Within PET-OMAD-S (machine-learned potential), LiInSe2 in I4/mcm is found to have a unit-cell volume of 363.5 Å³ and a number of formula units Z of 4.
infinite-layer SrFeO2 was studied in r2SCAN+U, where its unit cell volume (4 atoms) equals 55.48 Å³.
WS2O in P4/mmm was studied in PET-OMAD-S (machine-learned potential), where its unit cell volume (Z = 1) equals 82.47 Å³.
Within PET-OMat-S (machine-learned potential), Hf2TiNb2C2N3 in Imm2 is found to have a volume of the conventional unit cell of 225.9 Å³ and a number of atoms in the cell of 20.